First-principles data

When Cr3CsO8 (P-3m1, #164) is calculated with hybrid DFT (HSE06), the net spin moment is 0.00 μB per atom. We ran hybrid DFT (HSE06) on LiGeSbTe (Pmn21, #31) and found that its net spin moment is 0.00 μB per atom.